## NH4FePO4·H2O [Pc, No. 7]
r2SCAN+U+rVV10 results
magnetic moment per atom: 0.00 μ_B/atom

## La2IrSi3 [P6/mmm]
r2SCAN meta-GGA results
magnetic moment per atom: 0.00 μ_B/atom